hexagonal Pt2HfGa (P6_3/mmc); r²SCAN; unit-cell volume 136.0 Å³; number of formula units Z 2
orthorhombic Ge2SiC (Pmn2_1); GGA-PBEsol; unit-cell volume (8 atoms) 120.1 Å³; volume per atom 15.01 Å³
InSI (Pmmn); r²SCAN+rVV10; unit-cell volume 184.6 Å³; number of formula units Z 2
GaAg3 (Pm-3m); rev-vdW-DF2; unit-cell volume (4 atoms) 69.07 Å³
YbAgSn (P-6m2); r²SCAN; unit-cell volume (9 atoms) 214.0 Å³
MoMnSb2 (P-3m1); r²SCAN+rVV10; unit-cell volume (Z = 20) 1798 Å³
Sc2SbTe (R-3m); GGA-PBEsol; unit-cell volume (hexagonal axes) 294.0 Å³; number of atoms in the cell 12
rhombohedral WSSe (R3m); optB88-vdW; unit-cell volume (hexagonal axes) 178.4 Å³; number of atoms in the cell 9
tetragonal Cu4RuAl5 (P4/mmm); AM05; unit-cell volume 129.9 Å³; number of atoms in the cell 10; volume per atom 12.99 Å³
tetragonal Al4Nb7Mo (I4/mmm); SevenNet-l3i5 (machine-learned potential) (remark: doubtful: it relaxed to a cell whose proportions differ from the given one's by over 8%); unit-cell volume 414.3 Å³; number of formula units Z 2
tetragonal Pb2SnSiP4 (I-4); PET-OMat-S (machine-learned potential); unit-cell volume 412.6 Å³; number of formula units Z 2; volume per atom 25.79 Å³
B2NAs (C2/m); GFN1-xTB (tight binding); unit-cell volume (Z = 4) 163.1 Å³